Calculated properties

Within SOGGA, Cs3RbPd2H8 (P-4) is found to have a conduction-band effective mass of 1.16 m₀.
Within r²SCAN+rVV10 with HSE06 band edges, N on O's site in BaSn2O2(OH)2 (P21/m) (site 2e at 0.79 0.25 0.71) (remark: further charges may be stable) is found to have a number of unpaired electrons in the 0 charge state of 1 and a number of unpaired electrons in the -1 charge state of 0.00.
Cs5I4Cl (No. 71) was studied in r²SCAN+rVV10, where its energy above the convex hull equals 53 meV per atom, its E_coh equals 2.96 eV/atom, its ρ_calc equals 3.76 g cm⁻³ and its ΔHf (incl. SOC) equals -1.847 eV/atom.
Within DFT-r2SCAN, Li4Sc3AlSe8 (No. 166) is found to have an ab-plane hole mass of 0.40 m₀ and a hole effective mass along c of 3.8 m₀.
HgGaBr4 (No. 2) was studied in rVV10, where its min. optical phonon freq. at Γ (imag. as negative) equals 21.60 cm^-1.
BaSr2In2Sb4 (No. 12) was studied in r²SCAN+rVV10, where its reflectivity at 450 nm equals 44 %, its reflectivity at 550 nm equals 42 %, its reflectivity at 633 nm equals 41 % and its reflectivity at 650 nm equals 41 %.
Within DFT-r2SCAN, SrCaPd2Al4 (No. 38) is found to have a reflectivity at 450 nm of 47 %, a reflectivity at 550 nm of 44 %, a reflectivity at 633 nm of 56 % and a reflectivity at 650 nm of 58 %.
Fe3(O2)4(PO4)2 (P-1) was studied in r²SCAN+U+rVV10, where its electron effective mass parallel to the layers equals 9.5 m₀, its conduction-band density-of-states effective mass equals 8.9 m₀, its Nc at 300 K equals 6.6e+20 per cm³, its CB1–CB2 separation within the CBM spin channel equals 0.03 eV, its hole effective mass equals 33 m₀ and its hole eff. mass (in-plane) equals 22 m₀.